PuNaK2F6 (P2_1/c) was studied in r²SCAN, where its energy above hull equals 48 meV/atom, its cohesive energy equals 4.54 eV/atom, its density equals 4.42 g/cm³ and its formation energy with spin-orbit coupling equals -3.397 eV/atom.